Simulation summary

crystal; symmetry; functional; remark; magnetic moment [μB/formula unit]
Mn4Fe10AlB4; No. 115; DFT-r2SCAN; the magnetic order is undecided; 30.14